crystal & space group & method & result \\
\hline
Ni7P3 & R-3 & DFT (r2SCAN) & mean Bader basin volume (Ni) 10.4 Å³; mean Bader basin volume (P) 12.9 Å³ \\
Sr6Ni5O15 & R32, No. 155 & r2SCAN+U & mean Bader basin volume (Sr) 16.0 Å³; mean Bader basin volume (Ni) 7.4 Å³; mean Bader basin volume (O) 12.6 Å³ \\
Sc4AsS3 & Cmmm, No. 65 & DFT (r2SCAN) & mean Bader basin volume (Sc) 10.8 Å³; mean Bader basin volume (As) 28.3 Å³; mean Bader basin volume (S) 25.2 Å³ \\
Fr2AuI7 & I4/mmm, No. 139 & r2SCAN+rVV10 & mean Bader basin volume (Fr) 50.3 Å³; mean Bader basin volume (Au) 21.7 Å³; mean Bader basin volume (I) 48.0 Å³ \\
W2CrB2 & P4/mbm, No. 127 & DFT (r2SCAN) & mean Bader basin volume (W) 13.0 Å³; mean Bader basin volume (Cr) 9.4 Å³; mean Bader basin volume (B) 8.7 Å³ \\
K2Na2ThSe4 & C2/m, No. 12 & r2SCAN+rVV10 & mean Bader basin volume (K) 22.3 Å³; mean Bader basin volume (Na) 10.5 Å³; mean Bader basin volume (Th) 22.6 Å³; mean Bader basin volume (Se) 45.2 Å³ \\
LaYNiIr & Amm2, No. 38 & DFT (r2SCAN) & mean Bader basin volume (La) 22.6 Å³; mean Bader basin volume (Y) 16.1 Å³; mean Bader basin volume (Ni) 20.8 Å³; mean Bader basin volume (Ir) 28.8 Å³ \\
Ca6Au2S & P21/c, No. 14 & DFT (r2SCAN) & mean Bader basin volume (Ca) 19.5 Å³; mean Bader basin volume (Au) 62.5 Å³; mean Bader basin volume (S) 33.1 Å³ \\